Computed values

crystal & symmetry & system & method & remark & result \\
\hline
SrOBr & C2/m & - & MACE-MPA-0+D3(BJ) (machine-learned potential) & without LO-TO splitting & highest zone-center phonon 954 cm⁻¹ \\
Ba6Lu2Mo3O18 & R-3m & - & r²SCAN & - & theoretical band gap 2.3 eV \\
Ca2ZrTiAs4 & P2/m & - & r²SCAN & - & plasma frequency 2.17 eV; rms Fermi velocity 4.98 ×10⁵ m/s; resistivity times mean free path 54.0 ×10⁻¹⁶ Ω m²; lowest plasma frequency 1.87 eV; highest plasma frequency 2.39 eV; resistivity times mean free path along best axis 45.5 ×10⁻¹⁶ Ω m² \\
orthorhombic CaMnN2 & Fdd2, #43 & - & r²SCAN & - & density 4.08 g/cm³; energy above competing phases 93 meV/atom; cohesive energy 4.51 eV/atom; states at Fermi level 0.15 per eV per atom \\
orthorhombic Ba2SiTe4 & Pnma, #62 & - & r2SCAN+rVV10 & - & formation energy -1.2 eV per atom \\
orthorhombic Ca3BiO3Cl3 & Pnma, #62 & - & HSE06 & - & theoretical least direct gap 5.36 eV; theoretical band gap with spin-orbit coupling 5.11 eV; theoretical least direct gap with spin-orbit coupling 5.13 eV \\
triclinic C18H9F4NO2 & P-1, #2 & - & r2SCAN+rVV10 & - & energy above hull 424 meV/atom; cohesive energy 5.33 eV/atom; density 1.68 g/cm³ \\
KCuCrCl6 & C2 & - & HSE06 & - & sizes of the largest moments within atomic spheres (Cr) 2.73 μB; sizes of the largest moments within atomic spheres (Cu) 0.68 μB \\
orthorhombic Ni5Be6 & Immm, #71 & (001) face, spin polarization neglected & r²SCAN & - & work function 5.0 eV \\
tetragonal FePdOTe & P4/nmm, #129 & - & r²SCAN & - & mean phonon frequency (Fe) 193 cm-1; mean phonon frequency (Pd) 116 cm-1; mean phonon frequency (O) 363 cm-1; mean phonon frequency (Te) 99 cm-1 \\
amorphous In40O60 & - & substitutional Mn impurity at the In site (MnIn), mean value for the sites sampled & HSE06 & this method failed its lab check; a learned potential made the glass; only 1 of 6 sites gave a value & effective correlation energy U (charge +1) 0.68 eV \\
monoclinic CdBeTe2 & Cm, #8 & - & r2SCAN+rVV10 & - & electron mass (at 2° from c) 0.19 m_e; electron mass (along b) 0.36 m_e; electron mass (at 2° from the normal to the bc plane) 0.75 m_e \\